Calculated properties

According to HSE06, electrons trapped by the film itself in zirconium-aluminum-oxygen glass (18.2 at.% Zr, 18.2 at.% Al and 63.6 at.% O) (mean across sites) (remark: this method missed its lab check; a learned potential made the glass) has a vertical level position in the gap measured from E_V, charge change -1 to 0 of 3.54 eV, a vertical CTL (-1 → 0) depth from the CBM of 1.73 eV, a vertical level position in the gap measured from E_V, charge change -2 to -1 of 3.94 eV and a vertical CTL (-2 → -1) depth from the CBM of 1.33 eV.
According to HSE06, Yb on Ta's site in amorphous Ta2O5 (mean over sites) (remark: this method missed its lab check; a learned potential made the glass; often inside a band) has a vertical level position in the gap measured from E_V, charge change 0 to -1 of 5.49 eV and a vertical CTL (0 → -1) depth from the CBM of -0.61 eV.